r²SCAN predicts that Ni3Sr in Cmcm, No. 63 has a formation energy relative to the convex hull of 65 meV/atom, an E_coh of 3.90 eV per atom, a Fermi-level density of states of 0.83 per eV per atom, a Sommerfeld constant without mass enhancement of 7.80 mJ/(mol K²) and a calculated density of 6.07 g/cm³.